Task: estimate the r²SCAN result for NaAcPd$_{2}$ [Fm-3m].
Answer: ρ$_{calc}$ 8.13 g cm⁻³, atomization energy per atom 3.64 eV/atom and density of states at the Fermi level 0.306 per eV per atom

Q: What does PBE give for Li$_{7}$Mn$_{5}$As$_{6}$ [C222]?
A: The ρ$_{calc}$ is 4.05 g cm⁻³, the decomposition energy ΔE$_{d}$ (compound minus competing phases) is 43 meV atom⁻¹, the atomization energy per atom is 3.14 eV/atom and the density of states at the Fermi level is 0.35 per eV per atom.